DFT results

Calculations on magnesium antimonate (MgSb2O6) (No. 136) with r2SCAN meta-GGA yield an elastic constant C11 of 254 GPa, an elastic constant C12 of 155 GPa, an elastic constant C13 of 119 GPa, an elastic constant C33 of 411 GPa, an elastic constant C44 of 107 GPa and an elastic constant C66 of 200 GPa.